First-principles data

r²SCAN gives SrCo₂Ge₂ [I4/mmm, tetragonal] a bulk modulus B of 71 GPa.